Computed values

Compound & Space group & System & Method & Lattice strain Δd/d$_0$ of the (110) planes [%] \\
\hline
SrHgIn2Ge & I4mm & -2.4% biaxial strain in the (110) plane & PBEsol & 2.859 \\